Crystal & Space group & Method & Heat of formation [eV/atom] \\
\hline
BeAsH & R3m & DFT (PBE) & 0.11 \\